Formula; Space group; Functional; Paramagnetic Curie temperature θ_p [K]
Gd6WO12; R-3, #148; DFT (r2SCAN); -25
CaMn2(P2O7)2; P1, #1; r²SCAN+U; 15